FeCo3 [Pmma] by r²SCAN -> computed bandgap energy 0.0 eV
La7Sn3C2 [Cmmm] by r²SCAN -> absorptive part ε_2 of the interband dielectric function averaged from 800 to 2500 nm 21
NaCuZrS3 [Cmcm], F on S's site, site 8f at 0 0.37 0.56, in the growth that favours it most by r²SCAN with HSE06 band edges (remark: further charges may be stable) -> formation energy in the +1 charge state with the Fermi level at the valence band maximum 0.13 eV
CuZn8(100) [I4/mmm], 8.0 Å film by rMS-RPBEl -> computed bandgap energy 0.0 eV
Ag3TeSe [R32] by r²SCAN -> average volume per atom 24 Å³ per atom
Ti2FeRuCo2Al2 [P-4m2] by r²SCAN -> G_H 142.0 GPa, E_VRH 348.0 GPa, elastic stiffness coefficient c11 398.6 GPa, elastic stiffness coefficient c12 118.3 GPa, elastic stiffness coefficient c13 115.6 GPa
half-Heusler MgPdSb [F-43m] by r²SCAN -> phonon contribution to the Helmholtz free energy (T = 50 K) 27 meV/atom, phonon contribution to the Helmholtz free energy (T = 100 K) 23 meV/atom, phonon contribution to the Helmholtz free energy (T = 200 K) 2 meV/atom, phonon contribution to the Helmholtz free energy (T = 298 K) -30 meV/atom, phonon contribution to the Helmholtz free energy (T = 600 K) -172 meV/atom, phonon contribution to the Helmholtz free energy (T = 1000 K) -420 meV/atom
Ti2V2Al [I4/mmm] by r²SCAN -> Drude plasma energy ħΩ_p 3.18 eV, rms Fermi velocity ⟨v_F²⟩^(1/2) 2.73 ×10⁵ m/s, ρλ 14.1 ×10⁻¹⁶ Ω m², minimum plasma frequency 1.85 eV, maximum Drude plasma frequency 3.67 eV, ρ × λ (best axis) 10.7 ×10⁻¹⁶ Ω m²
chalcopyrite magnesium silicon phosphide by r²SCAN -> ∂P_a/∂T at constant strain at room temperature 1.2 MPa/K, b-axis thermal pressure coefficient at room temperature 1.2 MPa/K, thermal pressure slope ∂P_th/∂T along c at room temperature 0.61 MPa/K
CoRh2TeO8 [Cmmm] by r²SCAN+U -> largest sphere-integrated spin magnetic moment 2.78 Bohr magnetons
La5Ag4Sn [P4/mmm] by r²SCAN+SOC (remark: doubtful: it includes the strain energy of another functional's geometry) -> enthalpy of formation -0.4 eV atom⁻¹
Ba3HfTi2O9 [P-3m1] by LDA+U (remark: doubtful) -> directionally averaged hole effective mass (harmonic mean) 1.158 m₀